Computed values

Compound & Space group & Functional & Result \\
\hline
HfW2O8 & P213 & r2SCANh & cell volume V (44 atoms) 766.9 Å³ \\
rocksalt strontium monosulfide & - & PBE & volume of the conventional unit cell 222.1 Å³; number of atoms in the cell 8 \\
ordered ZnSe$_{0.8}$S$_{0.2}$ & I$\bar{4}$, no. 82 & r²SCAN & cell volume 440.8 Å³; number of atoms in the cell 20 \\
Hf2CN & P4/mmm & PBE & cell volume (Z = 1) 48.38 Å³ \\